Ca₈Al₃ in P-1, No. 2 by DFT (r2SCAN) → total spin moment 0.51 μB/formula unit
Co3Pt in I4/mmm by DFT (r2SCAN) → magnetic moment 6.23 μB/formula unit
CeRe₂B₆ in Immm, No. 71 by DFT (r2SCAN) → magnetic moment 0.00 μB/formula unit
RaPbS₂ in P2₁/c, No. 14 by DFT (r2SCAN) → total magnetic moment per formula unit 0.00 μB
WMn2B2 in P42/mnm by DFT (r2SCAN) → magnetic moment 4.27 μB/formula unit
CdAlSbTe in Pmn2₁, No. 31 by HSEsol → net magnetic moment 0.00 μB per formula unit
FeCdSn₂SbAs₃ in Cm, No. 8 by DFT (r2SCAN) (remark: not the ground state) → magnetic moment per formula unit 3.90 μB
NiFeGaO₄ in Imma, No. 74 by DFT-PBE → total spin moment 3.00 μB per formula unit
Ra2NiN2 in I4/mmm by DFT (r2SCAN) → net magnetic moment 0.00 μB/formula unit
K₃Pd₂O₄ in Cmcm, No. 63 by DFT (r2SCAN) → net moment 1.00 μB/formula unit
Nb₄₈GaSi₁₅ in P1, No. 1 by DFT (r2SCAN) → net magnetic moment 0.00 μB/formula unit
MnCoPt6 in P4mm by DFT-PBEsol → magnetic moment per formula unit 0.00 μB
CoCu₇ in Fm-3m, No. 225 by DFT (r2SCAN) → net moment 0.00 μB/formula unit
Ni(ClO4)2 in R-3 by rev-vdW-DF2 (remark: the magnetic order is undecided) → net magnetic moment 2.00 μB per formula unit
Ta₂Ir₆B in Fm-3m, No. 225 by DFT-PBE → magnetic moment 0.00 μB per formula unit
SrAcAlTiO₆ in F-43m, No. 216 by DFT (r2SCAN) → total magnetic moment per formula unit 0.00 μB
MgCdO₂ in I4₁/amd, No. 141 by DFT (r2SCAN) → magnetic moment 0.00 μB per formula unit
CuCrS2 in R3m by DFT (r2SCAN) (remark: other calculations of this phase find no net moment) → net magnetic moment per formula unit 3.0 μB
Cs₂Sc₂Co₂O₇ in C2/m, No. 12 by PBE+U → net moment per formula unit 0.00 μB
calcium metaphosphate (CaP₂O₆) in P2₁/c, No. 14 by DFT (r2SCAN) → magnetic moment per formula unit 0.00 μB
ferric antimonate (FeSbO₄) in Cmmm, No. 65 by hybrid DFT (HSE06) → net moment 0.00 μB per formula unit
Ag2HgGeTeSe3 in P1 by r²SCAN+rVV10 → magnetic moment per formula unit 0.00 μB
MnPd₅ in Amm2, No. 38 by BEEF-vdW (remark: another spin order may be lower) → net magnetic moment per formula unit 5.32 μB
Rh₂Pd₁₃ in P-3m1, No. 164 by DFT-PBEsol → total spin moment 0.00 μB per formula unit
MgZn2Sb2 in P-3m1 by optB86b-vdW → total spin moment per formula unit 0.00 μB
Sc₂CuSi in Pmc2₁, No. 26 by DFT (r2SCAN) → net moment 0.00 μB/formula unit
LiBaBSe₃ in P2₁2₁2₁, No. 19 by HSEsol → net magnetic moment 0.00 μB/formula unit
copper cobalt tin sulphide (Cu₂CoSnS₄) in Fmm2, No. 42 by MS2 → net magnetic moment per formula unit 0.00 μB
Ir₂Co in Immm, No. 71 by DFT-PBE (remark: doubtful) → total spin moment 0.70 μB/formula unit
CoFe₃(PO₄)₄ in Pm, No. 6 by r²SCAN+U → total spin moment 1.00 μB/formula unit
ScGa(BO₃)₂ in R-3, No. 148 by DFT (r2SCAN) → net moment per formula unit 0.00 μB
Bi₂As₂S₃ in R-3m, No. 166 by optB86b-vdW → net moment 0.00 μB/formula unit